First-principles data

[r2SCAN] Np2LaO6 (space group P-1, triclinic), 237Np Mössbauer effect: average Mössbauer isomer shift (IS) referenced to NpAl2 = -17 mm/s